Crystal, Space group, Case, Theory, Remark, Result, measured
MgTiCoRh, F-43m, -, r2SCAN meta-GGA, -, mean Bader charge on magnesium atoms 1.58 e; mean Bader charge on titanium atoms 1.40 e; mean Bader charge on cobalt atoms -1.02 e; mean Bader charge on rhodium atoms -1.95 e, -
AgS2Cl, C2/m, -, r²SCAN+rVV10, -, atomic volume 22.4 Å³/atom, -
K2Cu3(SeO3)4, P-1, -, r2SCAN meta-GGA, -, compression modulus 28 GPa, -
Hg3Te2Br2, I2_13, -, HSE06 hybrid DFT, -, computed smallest direct gap 2.66 eV; bandgap calculated with spin–orbit coupling (SOC) 2.47 eV, band gap = 2.7 eV (cubic)
LaRh2Zn3, P6/mmm, "platinum at the rhodium position, 1 in 12", r2SCAN meta-GGA, -, density of electronic states g(E) within roughly 0.4 eV on either side of the Fermi level 0.483 states/eV per atom, -
LiYbP4O12, C2/c, at 300 K, r2SCAN meta-GGA, -, median free path of the heat carriers 17 nm; median speed of heat-carrying phonons 2.8 km s⁻¹; median relaxation time of heat-carrying phonons 6.3 ps, -
NbWGe2Si2, P4mm, -, DFT (PBEsol), -, lowest optical phonon frequency at Γ (imaginary shown as negative) 141.0 cm^-1; phonon-limited in-plane resistivity ρab at room temperature 13.00 μΩ·cm; e-ph resistivity at room temperature (I ∥ c) 49.26 μΩ·cm; electron-phonon mass enhancement parameter λ 0.189; electron mean free path (EMFP) at room temperature 13.10 nm, -
Sc2InSe, R3m, -, r2SCAN meta-GGA, -, ωp 3.11 eV; square root of the mean-square Fermi velocity 3.88 ×10⁵ m/s; resistivity–mean free path product (ρλ) 20.8 ×10⁻¹⁶ Ω m²; minimum plasma energy ħω_p 2.52 eV; ħω_p (max) 3.37 eV; ρλ along the most favorable axis 17.7 ×10⁻¹⁶ Ω m², -
Rb2Na2Li2SbP, Pm, -, PET-MAD-S 1.6+D3(BJ) (machine-learned potential), -, arithmetic mean of the Voigt and Reuss shear moduli 8.92 GPa; modulus of elasticity (Hill average) 22.74 GPa; Voigt-Reuss-Hill Poisson ratio ν_VRH 0.275; longitudinal acoustic velocity (polycrystalline average) 3.315 km s⁻¹; transverse sound velocity vt of the polycrystalline aggregate 1.848 km s⁻¹; Debye temperature from elastic constants 196.1 K, -
Fr2RaAm2O7, I4/mmm, -, r²SCAN shifted to the HSE06 gap, -, index of refraction at 589 nm for light polarized perpendicular to the c-axis 2.24; refractive index along the c axis at 589 nm 2.28, -
CrTiWO6, P4_2nm, "(100) surface plane, 3 O termination above CrTiW, from the bulk band edges", r²SCAN+U, -, surface electron affinity 5.20 eV, -
Co3CuAl4, P4/mmm, -, optPBE-vdW, -, lowest optical phonon frequency at Γ (imaginary shown as negative) 108.2 cm^-1, -
Hf2Co, I4/mcm, -, DFT (PBEsol), without LO-TO splitting, maximum zone-center phonon frequency (no LO-TO splitting) 226 cm^-1, -
Co3ZnAl4, P4/mmm, -, r2SCAN meta-GGA, -, color coordinate L* 78; colour parameter a* -4; b* coordinate in CIELAB colour space 5; C* value in CIELAB color space 6, -
Cu2ZnSiTeS3, Cm, conduction electrons, r²SCAN with spin–orbit coupling, -, peak relaxation-time-normalized power factor at room temperature with S at least 100 μV K⁻¹ in absolute value 3.6 ×10¹⁰ W/(m K² s); peak relaxation-time-normalized power factor at 600 K with S at least 100 μV K⁻¹ in absolute value 15 ×10¹⁰ W/(m K² s); peak relaxation-time-normalized power factor at 900 K with S at least 100 μV K⁻¹ in absolute value 43 ×10¹⁰ W/(m K² s), -
TbPdIn, P-62m, -, r2SCAN meta-GGA, -, ωp 3.73 eV; square root of the mean-square Fermi velocity 3.54 ×10⁵ m/s; resistivity–mean free path product (ρλ) 16.1 ×10⁻¹⁶ Ω m²; minimum plasma energy ħω_p 2.93 eV; ħω_p (max) 4.97 eV; ρλ along the most favorable axis 9.66 ×10⁻¹⁶ Ω m², -
Pb3SrTa2O9, P6_3/m, -, DFT (PBEsol), -, Debye temperature from elastic constants 208.9 K, -
"zinc oxide/Mg0.125Cd0.125Zn0.75O interface, coherently strained to (10−10)-oriented In0.125Ga0.875N", -, -, HSE06 with spin–orbit coupling, this method failed a lab check: barrier for holes, band offset VBM(first layer) − VBM(second layer) 0.0732 eV, -
titanium cobalt antimonide (110) [F-43m] grown on boron arsenide (110) [F-43m], -, -, r²SCAN+rVV10 with HSE06 band edges, -, band offset VBM(film) − VBM(substrate) -0.48 eV; band offset CBM(film) − CBM(substrate) -0.83 eV, -
Ti4VC4, I4/m, on the lattice of Ti4HfC4, r2SCAN meta-GGA, -, lowest optical phonon frequency at Γ (imaginary shown as negative) 213.5 cm^-1, -
Zn3In2Se6, R3, -, r2SCAN meta-GGA, -, compression modulus 43 GPa, -
La4YN5, I4, -, r²SCAN shifted to the HSE06 gap, -, computed E_onset − Eg 0.01 eV; direct absorption onset at α = 10 μm⁻¹ 2.15 eV; α_direct at λ = 589 nm 7.9 per μm; theoretical maximum power conversion efficiency of a 0.5 μm thick solar cell from direct absorption 30.8 %, -
La5RhAu2, Pbam, -, r2SCAN meta-GGA, -, ωp 2.30 eV; square root of the mean-square Fermi velocity 2.49 ×10⁵ m/s; resistivity–mean free path product (ρλ) 25.3 ×10⁻¹⁶ Ω m²; minimum plasma energy ħω_p 2.02 eV; ħω_p (max) 2.60 eV; ρλ along the most favorable axis 20.1 ×10⁻¹⁶ Ω m², -
C12H18O2, P-1, -, r²SCAN+rVV10, -, minimum carbon–hydrogen bond distance d_min 1.09 Å; minimum carbon–oxygen bond distance d_min 1.22 Å, -